Simulation summary

We ran DFT-HSE06 on the (H$_{\mathrm{i}}$–P$_{\mathrm{Si}}$) defect complex in zinc-blende SiGe (ordered alloy) and found that its metastable transition level above valence band (+1/0) is 0.00 eV and its metastable transition level below conduction band (+1/0) is 1.09 eV.
When the (Mg$_{\mathrm{Hf}}$–Al$_{\mathrm{Zr}}$) defect complex in HZO (HfZrO$_4$) (No. 7) (ordered alloy) is calculated with DFT-HSE06 (remark: Al_Zr–Mg_Hf can rearrange into a lower defect), the metastable transition level above valence band (-2/-3) is 1.50 eV and the metastable transition level below conduction band (-2/-3) is 4.08 eV.